When Ca$_2$IP [R$\bar{3}$m, #166] (at p = 2 GPa) is calculated with HSE06@PBE, the calculated electronic band gap is 2.27 eV.
We ran r²SCAN+rVV10 on CsGaTe$_2$ [I$\bar{4}$m2, #119] and found that its hole effective mass in the heaviest direction is 26.59 m₀, its energy separation between the highest and second-highest valence bands at the VBM k-point is 1.23 eV, its smallest vertical gap to the next band up among states near the conduction band edge is 1.18 eV and its minimum energy spacing between the highest and second-highest valence bands near the band edge is 0.68 eV.